r²SCAN run on Na5Ho4Si4O16F in I-4 finished: cell volume V = 710.4 Å³, number of atoms in the cell = 60, volume per atom = 11.84 Å³
PET-OMat-S (machine-learned potential) run on AsFeO₆ReSr in No. 146 finished: cell volume V (hexagonal axes, 30 atoms) = 407.2 Å³
r2SCAN+rVV10 run on HgK₂ in No. 194 finished: cell volume V = 298.7 Å³, number of atoms in the cell = 6
r2SCAN+rVV10 run on Bi₅Na₄Sn₂ in No. 10 finished: cell volume V = 314.2 Å³, number of formula units Z = 1, volume per atom = 28.56 Å³